First-principles data

Compound, Space group, Theory, Result
orthorhombic Sc7 Sn3, No. 71, r2SCAN, first-neighbor distance r(Sc–Sn) 2.90 Å; Sc–Sc nearest-neighbor distance 3.11 Å
Rb2NaBiAt6, Fm-3m, r2SCAN+rVV10, first-neighbor distance r(Bi–At) 3.12 Å; first-neighbor distance r(Na–At) 3.12 Å; first-neighbor distance r(Rb–At) 4.41 Å
Li3Ce2TiSe6, C2/m, r2SCAN, first-neighbor distance r(Li–Se) 2.56 Å; first-neighbor distance r(Ti–Se) 2.64 Å; first-neighbor distance r(Ce–Se) 2.89 Å
trigonal Ba2 Ge7 Mg12, No. 147, r2SCAN, first-neighbor distance r(Mg–Ge) 2.67 Å; first-neighbor distance r(Ba–Ge) 3.47 Å
orthorhombic Ga1 V11, No. 71, r2SCAN, V–V nearest-neighbor distance 2.54 Å; first-neighbor distance r(V–Ga) 2.66 Å
ScIn(AsO4)2, I-4m2, r2SCAN, first-neighbor distance r(As–O) 1.69 Å; first-neighbor distance r(Sc–O) 2.16 Å; first-neighbor distance r(In–O) 2.19 Å
Ba2CdPuO6, P21/c, r2SCAN, first-neighbor distance r(Pu–O) 2.06 Å; first-neighbor distance r(Cd–O) 2.28 Å; first-neighbor distance r(Ba–O) 2.70 Å
orthorhombic Br3 Cl1 Cs2 Cu1, No. 71, r2SCAN+rVV10, first-neighbor distance r(Cu–Br) 2.49 Å; first-neighbor distance r(Cu–Cl) 2.58 Å; first-neighbor distance r(Cs–Br) 3.51 Å